Calculated properties

We ran r²SCAN on ThHfCo2H6 (R-3m) and found that its σ_abs/V for a small spherical nanoparticle in water at λ = 400–700 nm is 11 μm²/μm³ and its σ_abs/V for a small spherical nanoparticle in water at λ = 700–1350 nm is 5.6 μm²/μm³.